DFT results

* KNdTe4 (P4/nbm): r2SCAN+rVV10 occupied Te 5p band center relative to the valence band maximum -2.87 eV
* tetragonal MoO2(001)/Zr3GeO8(001): r2SCAN+rVV10 (remark: this method failed a lab check: work of separation) ideal work of separation 2.86 J/m2
* Ca3Ag2Ga (P4/mmm, tetragonal): DFT-r2SCAN first-neighbor distance r(Ca–Ga) 3.17 angstrom, first-neighbor distance r(Ca–Ag) 3.19 angstrom
* TaIrSi (Pnma, orthorhombic): HSE06 + spin-orbit coupling intrinsic electrical conductivity divided by the relaxation time at 300 K 63 ×10¹⁸ per Ω m s, intrinsic electrical conductivity divided by the relaxation time at 600 K 64 ×10¹⁸ per Ω m s, intrinsic electrical conductivity divided by the relaxation time at 900 K 65 ×10¹⁸ per Ω m s